compound; space group; theory; result
Cu2ZrGe; Cmcm; r²SCAN; "energy above hull 98 meV/atom; cohesive energy 4.72 eV/atom; states at Fermi level 0.33 per eV per atom; unenhanced Sommerfeld coefficient 3.12 mJ/(mol K²); density 8.00 g/cm³"
AgAuIn2; Amm2; r²SCAN; "energy above hull 92 meV/atom; cohesive energy 2.91 eV/atom; states at Fermi level 0.30 per eV per atom; unenhanced Sommerfeld coefficient 2.80 mJ/(mol K²); density 10.52 g/cm³; formation energy with spin-orbit coupling -0.143 eV/atom"
SrPd4Si4; I4/m; r²SCAN; "energy above hull 14 meV/atom; cohesive energy 4.75 eV/atom; states at Fermi level 0.14 per eV per atom; unenhanced Sommerfeld coefficient 2.97 mJ/(mol K²); density 6.48 g/cm³"
BiHfSe; P3m1; r2SCAN+rVV10; "energy above hull 97 meV/atom; cohesive energy 4.80 eV/atom; states at Fermi level 0.43 per eV per atom; unenhanced Sommerfeld coefficient 3.06 mJ/(mol K²); density 9.61 g/cm³; formation energy with spin-orbit coupling -0.823 eV/atom"
Sc5Rh6In; Cmmm; r²SCAN; "energy above hull 8 meV/atom; cohesive energy 5.62 eV/atom; states at Fermi level 0.23 per eV per atom; unenhanced Sommerfeld coefficient 6.4 mJ/(mol K²); density 8.05 g/cm³"
Zn2In2Sn; P4/mbm; r²SCAN; "energy above hull 125 meV/atom; cohesive energy 2.08 eV/atom; states at Fermi level 0.42 per eV per atom; unenhanced Sommerfeld coefficient 4.95 mJ/(mol K²); density 7.20 g/cm³; formation energy with spin-orbit coupling 0.120 eV/atom"
TaRh2Ir; P4/mmm; r²SCAN; "energy above hull 0.0 meV/atom; cohesive energy 7.18 eV/atom; states at Fermi level 0.39 per eV per atom; unenhanced Sommerfeld coefficient 3.72 mJ/(mol K²); density 16.52 g/cm³; formation energy with spin-orbit coupling -0.691 eV/atom"
MgAg4; Immm; r²SCAN; "energy above hull 23 meV/atom; cohesive energy 2.72 eV/atom; states at Fermi level 0.27 per eV per atom; unenhanced Sommerfeld coefficient 3.20 mJ/(mol K²); density 8.65 g/cm³"
MgRu2Ga2; P4/mbm; r²SCAN; "energy above hull 0.0 meV/atom; cohesive energy 4.32 eV/atom; states at Fermi level 0.36 per eV per atom; unenhanced Sommerfeld coefficient 4.25 mJ/(mol K²); density 8.27 g/cm³"
ordered SrAu2Ga1.5Al0.5; P-4m2; r²SCAN; "energy above hull 4 meV/atom; cohesive energy 3.59 eV/atom; states at Fermi level 0.41 per eV per atom; unenhanced Sommerfeld coefficient 4.80 mJ/(mol K²); density 9.34 g/cm³; formation energy with spin-orbit coupling -0.675 eV/atom"
V3Rh2Ir; Ima2; r²SCAN; "energy above hull 27 meV/atom; cohesive energy 5.82 eV/atom; states at Fermi level 0.51 per eV per atom; unenhanced Sommerfeld coefficient 7.20 mJ/(mol K²); density 11.2 g/cm³; formation energy with spin-orbit coupling -0.478 eV/atom"
Sc5NiRu4; P4/mmm; r²SCAN; "energy above hull 7 meV/atom; cohesive energy 5.57 eV/atom; states at Fermi level 0.51 per eV per atom; unenhanced Sommerfeld coefficient 11.9 mJ/(mol K²); density 7.08 g/cm³"